Formula; System; Method; Remark; E_form for charge state +1 [eV]; E_form for charge state 0 [eV]; E_form for charge state -1 [eV]
amorphous HfSiO4; N on O's site, mean over sites, Fermi level at the valence band's top, against N2 molecules and O2 molecules; HSE06 hybrid DFT; "this method failed its lab check; a learned potential made the glass"; 3.71; 5.37; 7.65